First-principles data

* cubic magnesium silicide, Mg 2p core-level photoemission, reference: magnesium, in space group 194: r2SCAN meta-GGA binding energy E_B (E_VBM = 0) 49.92 eV, core-level shift 0.42 eV, core-level shift in the initial-state approximation -0.19 eV, final-state part of the XPS binding energy shift 0.61 eV
* CrPdAl2 (P4/mmm, tetragonal): r2SCAN meta-GGA absorptive part of the interband relative permittivity at 0.5 eV 39, absorptive part of the interband relative permittivity at 0.75 eV 25, absorptive part of the interband relative permittivity at 1 eV 17, absorptive part of the interband relative permittivity at 1.25 eV 15, absorptive part of the interband relative permittivity at 1.5 eV 16, absorptive part of the interband relative permittivity at 2 eV 16